Computed values

When I-42d AgInSe2(101) on I-42d CdGeAs2(101), fit 2 is calculated with r²SCAN+rVV10, the work of separation is 0.62 J/m², the shortest cross-interface distance d_min is 2.58 angstrom and the potential step due to the interface dipole is 0.63 eV.

We ran r²SCAN+rVV10 on the trigonal BaMg2Bi2(0001)/ε-GaSe(0001) interface and found that its work of separation is 0.265 J/m², its shortest film–substrate distance is 3.14 angstrom and its interfacial dipole shift is 0.222 eV.

We ran r²SCAN+rVV10 on P-43m Cu3TaTe4(100) on F-43m GaAs(100), fit 2 and found that its work of separation is 0.899 J/m², its shortest film–substrate distance is 2.38 angstrom and its interfacial dipole shift is -0.789 eV.

When the orthorhombic palladium diselenide (001)/monoclinic alumina(100) interface is calculated with r²SCAN+rVV10, the work of separation is 0.44 J/m², the shortest film–substrate distance is 2.90 angstrom and the interfacial dipole shift is -0.19 eV.

We ran r²SCAN+rVV10 on the cubic tantalum carbide (100)/cubic strontium selenide (100) interface (remark: this method failed a lab check: work of separation) and found that its work of separation is 0.696 J/m².

When the tetragonal tellurium dioxide (101)/rhombohedral RbNdSe2(10-14) interface is calculated with r²SCAN+rVV10, the work of separation is 0.630 J/m², the shortest film–substrate distance is 2.43 angstrom and the interfacial dipole shift is 0.341 eV.

When the face-centered cubic rhodium(111)/hexagonal molybdenum phosphide (10-10) interface is calculated with r²SCAN+rVV10, the work of separation is 4.59 J/m², the shortest film–substrate distance is 2.24 angstrom and the contact potential is -0.186 eV.

When the orthorhombic copper diselenide (010)/trigonal Ti6O(10-10) interface is calculated with r²SCAN+rVV10, the work of separation is 4.65 J/m², the shortest film–substrate distance is 2.40 angstrom and the contact potential is 2.00 eV.

When the trigonal Co2AlSi2(01-11)/orthorhombic perovskite barium titanate (010) interface is calculated with r²SCAN+rVV10 (remark: this method failed a lab check: work of separation), the work of separation is 1.24 J/m².

We ran r²SCAN+rVV10 on the B1 cadmium oxide (100)/tetragonal AlInP2(100) [zincblende (110)] interface and found that its work of separation is 1.48 J/m² and its shortest film–substrate distance is 1.69 angstrom.

When the palladium(111)–potassium bromide (001) interface is calculated with r²SCAN+rVV10 (remark: this method failed a lab check: a work of adhesion's change between two substrates), the work of separation is 0.64 J/m², the Wad (capped at 2γ_metal) is 0.64 J/m² and the wetting angle is 131 °.

When the hexagonal tungsten diselenide (0001)/orthorhombic indium(I) iodide (010) interface is calculated with r²SCAN+rVV10, the work of separation is 0.31 J/m², the shortest film–substrate distance is 3.44 angstrom and the interfacial dipole shift is 0.06 eV.